First-principles data

We ran r2SCAN+rVV10 on ThSn2F8 (C2/m) and found that its hole DOS mass mdh is 6.8 mₑ, its valence band effective density of states Nv at 300 K is 4.4e+20 cm⁻³ and its energy offset between the first and second valence bands is 0.01 eV. We ran PBEsol+U on fluorite AmO2 and found that its largest atomic spin magnetic moment is 5.080 μ_B. We ran r2SCAN + spin-orbit coupling on Ca2SbF (Cmce) and found that its r2SCAN band gap with spin-orbit coupling is 1.19 eV. We ran r2SCAN+rVV10 shifted to the HSE06 gap on PoSeS (P21/m) and found that its calculated onset energy in excess of the band gap Eg is 0.48 eV, its direct absorption onset at α = 10 μm⁻¹ is 1.89 eV, its direct optical absorption coefficient α at λ = 589 nm is 17 per μm and its limiting efficiency of a 0.5-micrometre-thick solar cell based on the direct absorption spectrum is 20.8 %. We ran HSE on CaCo3Si4O12 (P1) and found that its calculated energy gap is 4.0 eV. We ran r2SCAN+U on ScCrTeO6 (P-31c) and found that its √⟨u_c²⟩ of O at 298 K is 0.072 Å and its root mean square atomic displacement (O, ⊥ c, 298 K) is 0.068 Å. We ran PET-OMAD-S (machine-learned potential) on Hf4C2AsSe (P-6m2) and found that its lowest zone-center optical phonon frequency (negative if imaginary) is 76.79 cm⁻¹. When the As (01-12)/single-layer antimonene junction is calculated with r2SCAN+rVV10, the unrelaxed separation energy per unit area is 0.342 J/m2, the interface distance d is 3.31 Å, the contact work function is 4.55 eV and the shift of the vacuum level caused by the 2D overlayer is -0.307 eV. When Hg2SnSiAs4 (I-4) is calculated with r2SCAN+rVV10, the 400–700 nm absorption cross section per volume of a sphere in water in the small-particle limit is 10 μm²/μm³ and the 700–1350 nm absorption cross section per volume of a sphere in water in the small-particle limit is 2.1 μm²/μm³. We ran HSE on alpha-PbSnF4 (P4/nmm) and found that its ε_inf is 3.55, its n is 1.88, its refractive index anisotropy (Δn) is 0.081, its reflectance R (hν < Eg) is 0.094 and its electronic polarizability is 10.3 Å³ per formula unit. When hydrogen in an interstitial position in Li2W2O7 (P-1) (in the growth that favours it most) is calculated with r2SCAN with HSE06 band edges, the energy of defect formation with the Fermi level at the gap centre is 0.05 eV. We ran r²SCAN on RhCuZn2 (Fm-3m) and found that its Rh 4d partial density of states at the Fermi level per eV per Rh atom is 0.60, its Cu 3d partial density of states at the Fermi level per eV per Cu atom is 0.12 and its Zn 3d partial density of states at the Fermi level per eV per Zn atom is 0.011. We ran r2SCAN+rVV10 on KTlAgCl6 (C2) and found that its magnetization M is 0.0 μB/atom. When LaIr3 (R-3m) is calculated with vdW-DF3-opt2, the formation energy from the elements is -0.5 eV/atom. We ran r2SCAN+rVV10 on K3Ac3SnS8 (R-3m) and found that its average Bader volume per K atom is 21.9 Å3, its average Bader volume per Ac atom is 25.5 Å3, its average Bader volume per Sn atom is 15.7 Å3 and its average Bader volume per S atom is 36.1 Å3. When Sb3Te2 (R-3m) is calculated with HSE, the lowest zone-center optical phonon frequency (negative if imaginary) is 37.76 cm⁻¹. When CdZn2Te3 (Cmc21) is calculated with HSE, the calculated energy gap is 1.9 eV. When LaPdZn2 (Cmcm) is calculated with r²SCAN, the modulus of rigidity is 19.7 GPa, the E is 54.5 GPa, the Poisson's ratio is 0.38, the density is 7.85 g/cm^3, the bulk modulus B is 72.3 GPa and the elastic anisotropy (universal index) is 5.7. When SrPd(SO3)2 (P-1) is calculated with r2SCAN+rVV10, the magnetization M is 0.0 μB/atom. We ran r²SCAN on AgCd2GaS2Se2 (Cm) and found that its formation energy from the elements is -0.6 eV/atom. We ran HSE06 + spin-orbit coupling on electrons in zinc-blende InSb (F-43m) and found that its Seebeck coefficient at 300 K and a carrier concentration of 1e+18 cm⁻³ is -62 μV/K and its Seebeck coefficient at 300 K and a carrier concentration of 1e+19 cm⁻³ is -31 μV/K. When Au3AgZn2 (P4/mmm) (on the lattice of Au3AgCu2) is calculated with HSE, the lowest zone-center optical phonon frequency (negative if imaginary) is 49.07 cm⁻¹. We ran r2SCAN+D3(BJ) on V3GaO8 (Cm) (-3.6% uniaxial strain along [010], other dimensions held) and found that its largest atomic spin magnetic moment is 0.732 μ_B, its E(ε) − E(0) is 16.80 meV/atom and its σ (uniaxial, tension positive) is -14.05 GPa. When an oxygen interstitial in triclinic CaGe2O5 is calculated with r2SCAN with HSE06 band edges (remark: further charges may be stable), the ZPL for capture of a valence-band hole (initial charge state -1) is 2.77 eV and the classical hole capture barrier (q = -1) is 0.04 eV. We ran r²SCAN on Tb3WO6(BO3) (P63) and found that its max. phonon frequency is 1379 cm⁻¹, its highest longitudinal-optic mode frequency at the Brillouin zone centre is 1379 cm⁻¹, its phonon band center is 411 cm⁻¹, its TD derived from the average phonon frequency is 788 K, its largest gap in the vibrational density of states (VDOS) is 325 cm⁻¹ and its phonon zero-point energy EZP is 76.3 meV/atom. When BeGa2GeN4 (Pc) is calculated with HSE, the calculated energy gap is 4.1 eV. We ran r²SCAN on CuGaSeS (Cc) and found that its wavenumber of the most intense Raman band is 220 cm⁻¹, its percentage share of the strongest Raman line in the spectrum's area is 42, its Raman efficiency dS/dΩ of the most intense line is 6400 ×10⁻⁹ per cm per sr, its spectrally integrated Raman efficiency (all bands) is 15000 ×10⁻⁹ per cm per sr and its average high-frequency dielectric constant ε∞ is 8.35. When Mn2GeS4 (Fd-3m) is calculated with r²SCAN, the centre of gravity of the occupied S 3p states with respect to the Fermi energy is -3.45 eV. We ran r2SCAN+U on K3VF6 (C2/m) and found that its EFG tensor eigenvalue Vzz for V is 8.37 ×10²¹ V/m², its EFG asymmetry (V) is 0.34, its unsigned quadrupole coupling constant (QCC) of V is 10.5 MHz and its highest V NQR frequency is 2.23 MHz. We ran r²SCAN on CsIn(CO3)2 (R-3) and found that its cell volume per atom is 15 Å³ per atom. When Y3AuC (Pnma) is calculated with r²SCAN, the intraband plasma frequency is 1.75 eV, the √⟨v_F²⟩ is 1.88 ×10⁵ m/s, the ρ·λ is 34.2 ×10⁻¹⁶ Ω m², the minimum plasma frequency is 1.41 eV, the maximum Drude plasma frequency is 2.23 eV and the ρλ along the most favorable axis is 23.1 ×10⁻¹⁶ Ω m². We ran r²SCAN on MgSiO3 post-perovskite (at 600 K) and found that its lattice thermal conductivity κL of an individual 100 nm crystallite along the a axis is 12 W/m-K, its lattice thermal conductivity κL of an individual 100 nm crystallite along the b axis is 3.8 W/m-K and its κL ∥ c (within one 100 nm grain) is 7.8 W/m-K.